Calculated properties

Pt-Cu-Ag compound Pt8Cu3Ag (P-4m2) / PBEsol / unit cell volume (Z = 1): 194.0 Å³